Crystal, Space group, Method, Result
Sc7CBr12, R3, r²SCAN+rVV10, VB1–VB2 splitting in the spin channel of the VBM 0.00 eV
Tl3Sc2PuSe6, C2/m, r²SCAN+rVV10, VB1–VB2 splitting in the spin channel of the VBM 0.05 eV
GdYH2I4, P-6m2, r²SCAN+rVV10, VB1–VB2 splitting in the spin channel of the VBM 0.21 eV
CaGdAlO4, I4mm, r²SCAN, VB1–VB2 splitting in the spin channel of the VBM 0.11 eV
CsNi(CN)2Cl, I4/mmm, r²SCAN, VB1–VB2 splitting in the spin channel of the VBM 0.16 eV
EuGaF6, Fm-3m, r²SCAN, VB1–VB2 splitting in the spin channel of the VBM 0.00 eV; energy distance to the opposite-spin VBM 1.41 eV
C7H8CuN4S2, P-1, r²SCAN+rVV10, VB1–VB2 splitting in the spin channel of the VBM 0.02 eV
K3Ce3PaSe8, R-3m, r²SCAN+rVV10, VB1–VB2 splitting in the spin channel of the VBM 0.22 eV; energy distance to the opposite-spin VBM 1.87 eV
Na2AgMnF8, Cmmm, r²SCAN+U, VB1–VB2 splitting in the spin channel of the VBM 0.60 eV
CuGeF6, P-1, r²SCAN, VB1–VB2 splitting in the spin channel of the VBM 0.81 eV
K2NaMnBr5, Cmc21, r²SCAN+U+rVV10, VB1–VB2 splitting in the spin channel of the VBM 0.00 eV
Fr4FeSbCl12, P4/mmm, r²SCAN+U+rVV10, VB1–VB2 splitting in the spin channel of the VBM 0.01 eV